{"compound": "SnGe", "space_group": "P6̄m2", "method": "DFT (PBEsol)", "conventional cell volume [Å³]": 114.1, "number of formula units Z": 2}